DFT results

r2SCAN, for the best-conducting or the mean polarisation predicts that trigonal MgPd2In2 (#164) (remark: above a zero of ε1 at 2.06 eV that is too damped to count) has an energy of the lowest plasmon for the best-conducting or the mean polarisation of 12.19 eV.